Simulation summary

Task: estimate the DFT-PBEsol result for triclinic CHfN2Ti3 [P1].
Answer: volume 11.4 Å³ per atom